DFT results

When GaN (wurtzite, P63mc) is measured, the thermal conductivity is 225 W/(m K) (along c, low defect density, natural isotopes). DFT-r2SCAN predicts that zinc-blende GaN (temperature: 300, grain: 20) has a c-axis phonon thermal conductivity κ_ph at T = 300 K (Boltzmann transport equation, r²SCAN meta-GGA) of 223.97 W/m-K.